{"formula": "AgCuGa2Se4", "sg": "I-4", "xc": "PBEsol", "unit cell volume (Z = 2) [Å³]": 369.0, "volume per atom [Å³]": 23.06}